Calculated properties

ullmannite-type NiSbSe(100) slab by RPBE (remark: on (100), O next to Sb, H to Ni) -> barrier to splitting gaseous H2O in RPBE 1.39 eV, transition-state energy for splitting H2O in RPBE 1.39 eV, energy of H2O's fragments side by side in RPBE 0.77 eV